TiPt2Cu2 [C2/m]; DFT-r2SCAN; E_f: -0.57 eV atom⁻¹
tetragonal AlAsO₄ [#82]; DFT-r2SCAN; me* in the ab plane: 0.58 m_0; me*[001]: 0.54 m_0